Simulation summary

According to DFT-PBEsol, CaCu4P2 (R-3m) (+0.5% biaxial strain in the (0001) plane) (remark: without LO-TO splitting) has a highest phonon wavenumber at q = 0 (without LO–TO splitting) of 292 cm⁻¹. At the GFN1-xTB (tight binding) level, Ga6As5Sb (P3m1, #156) (remark: without LO-TO splitting) shows a highest phonon wavenumber at q = 0 (without LO–TO splitting) of 246 cm⁻¹. At the DFT-HSE06 level, LaPtSi (I41md, #109) (remark: without LO-TO splitting) shows a highest phonon wavenumber at q = 0 (without LO–TO splitting) of 323 cm⁻¹. At the PET-OMAD-S (machine-learned potential) level, LiZrRuP (F-43m, #216) (remark: without LO-TO splitting) shows a highest phonon wavenumber at q = 0 (without LO–TO splitting) of 404 cm⁻¹. At the DFT-PBEsol level, ZnGa7 (Fm-3m) (remark: without LO-TO splitting) shows a highest phonon wavenumber at q = 0 (without LO–TO splitting) of 171 cm⁻¹. According to rev-vdW-DF2, LiCNS (R3m) (remark: without LO-TO splitting) has a highest phonon wavenumber at q = 0 (without LO–TO splitting) of 2135 cm⁻¹. At the MACE-MPA-0 (machine-learned potential) level, TaRhCo4 (F-43m, #216) (remark: without LO-TO splitting) shows a highest phonon wavenumber at q = 0 (without LO–TO splitting) of 301 cm⁻¹. At the r²SCAN+D3(BJ) level, Au2MgSiO4 (C2/m, #12) (remark: without LO-TO splitting) shows a highest phonon wavenumber at q = 0 (without LO–TO splitting) of 750 cm⁻¹. According to PET-OMat-S (machine-learned potential), Sc3AgGa2 (P4/mmm, #123) (remark: doubtful: it relaxed to a cell whose proportions differ from the given one's by over 8%; without LO-TO splitting) has a highest phonon wavenumber at q = 0 (without LO–TO splitting) of 206 cm⁻¹. At the DFT-r2SCAN level, SrZn2 (Imma, #74) (remark: without LO-TO splitting) shows a highest phonon wavenumber at q = 0 (without LO–TO splitting) of 147 cm⁻¹. At the r²SCAN+rVV10 level, BaCa2Bi2 (P-3m1, #164) (remark: without LO-TO splitting) shows a highest phonon wavenumber at q = 0 (without LO–TO splitting) of 176 cm⁻¹. According to SevenNet-l3i5 (machine-learned potential), PdAu4Sn (C2/m, #12) ((010) biaxial strain, ε = +1.5%) (remark: without LO-TO splitting) has a highest phonon wavenumber at q = 0 (without LO–TO splitting) of 119 cm⁻¹. At the r²SCAN+U level, Ba2NdMoO6 (C2/m, #12) (remark: has imaginary modes; without LO-TO splitting) shows a highest phonon wavenumber at q = 0 (without LO–TO splitting) of 780 cm⁻¹. At the DFT-r2SCAN level, Ti4Bi2Sb5As (Amm2, #38) ((010) biaxial strain, ε = +2.4%) (remark: without LO-TO splitting) shows a highest phonon wavenumber at q = 0 (without LO–TO splitting) of 251 cm⁻¹. According to DFT-r2SCAN, InBSb2 (P-4m2, #115) (remark: without LO-TO splitting) has a highest phonon wavenumber at q = 0 (without LO–TO splitting) of 502 cm⁻¹. At the r²SCAN+rVV10 level, IrSF (P3m1) (remark: without LO-TO splitting) shows a highest phonon wavenumber at q = 0 (without LO–TO splitting) of 473 cm⁻¹. According to DFT-PBEsol, NaYIn2I6 (R3, #146) (remark: without LO-TO splitting) has a highest phonon wavenumber at q = 0 (without LO–TO splitting) of 158 cm⁻¹. At the DFT-r2SCAN level, MoFe3Si2 (P4/mmm) (-0.8% uniaxial strain along [001]) (remark: without LO-TO splitting) shows a highest phonon wavenumber at q = 0 (without LO–TO splitting) of 476 cm⁻¹. According to PET-OMat-S (machine-learned potential), FeB2 (P6/mmm, #191) (remark: without LO-TO splitting) has a highest phonon wavenumber at q = 0 (without LO–TO splitting) of 826 cm⁻¹. According to DFT-PBEsol, Ti3MoRu2 (P4/mmm, #123) (remark: without LO-TO splitting) has a highest phonon wavenumber at q = 0 (without LO–TO splitting) of 348 cm⁻¹. According to r²SCAN+rVV10, Ti(H2PO4)(PO4) (P21/c, #14) (remark: without LO-TO splitting) has a highest phonon wavenumber at q = 0 (without LO–TO splitting) of 3608 cm⁻¹. According to DFT-r2SCAN, LiAlSi2O6·H2O (P1, #1) (remark: without LO-TO splitting) has a highest phonon wavenumber at q = 0 (without LO–TO splitting) of 3757 cm⁻¹. At the SevenNet-0 (machine-learned potential) level, NbPd (Pmma, #51) (remark: without LO-TO splitting) shows a highest phonon wavenumber at q = 0 (without LO–TO splitting) of 175 cm⁻¹. At the r²SCAN+rVV10 level, K2P2S6 (Immm, #71) (remark: without LO-TO splitting) shows a highest phonon wavenumber at q = 0 (without LO–TO splitting) of 667 cm⁻¹. According to DFT-r2SCAN, AuIrSe2 (R-3m) (remark: has imaginary modes; without LO-TO splitting) has a highest phonon wavenumber at q = 0 (without LO–TO splitting) of 277 cm⁻¹. At the DFT-r2SCAN level, CaMnSn (P4/nmm, #129) (remark: without LO-TO splitting) shows a highest phonon wavenumber at q = 0 (without LO–TO splitting) of 206 cm⁻¹. At the DFT-r2SCAN level, Al2B3P4Sb (R3m, #160) (fixed Al2B3P4As cell) (remark: without LO-TO splitting) shows a highest phonon wavenumber at q = 0 (without LO–TO splitting) of 802 cm⁻¹. According to GFN1-xTB (tight binding), Sn6GeSi3 (R3m, #160) (remark: without LO-TO splitting) has a highest phonon wavenumber at q = 0 (without LO–TO splitting) of 350 cm⁻¹. According to DFT-r2SCAN, Hf2CrPd (Fm-3m) (remark: without LO-TO splitting) has a highest phonon wavenumber at q = 0 (without LO–TO splitting) of 204 cm⁻¹. At the DFT-r2SCAN level, ZrHfZn (I4mm, #107) (remark: without LO-TO splitting) shows a highest phonon wavenumber at q = 0 (without LO–TO splitting) of 191 cm⁻¹. According to DFT-PBEsol, Sr2GeO4 (I4/mmm) (-1% biaxial strain in the (001) plane) (remark: without LO-TO splitting) has a highest phonon wavenumber at q = 0 (without LO–TO splitting) of 635 cm⁻¹. At the PET-OMAD-S (machine-learned potential) level, ScHfAs (P4/nmm, #129) (remark: without LO-TO splitting) shows a highest phonon wavenumber at q = 0 (without LO–TO splitting) of 234 cm⁻¹.